Calculated properties

| formula | space group | system | theory | volume per atom [A^3/atom] |
|---|---|---|---|---|
| InAgNi2 | No. 225 | - | PBEsol | 14.0 |
| InGa3Se3S | P3m1 | +2.25% biaxial strain in the (0001) plane | PBE+D3(BJ) | 25.6 |